Simulation summary

Crystal & Theory & Remark & Work of separation [J/m²] \\
\hline
face-centered cubic Pt(110) on orthorhombic BaSiN2(010) & r2SCAN+rVV10 & this method failed a lab check: work of separation & 1.24 \\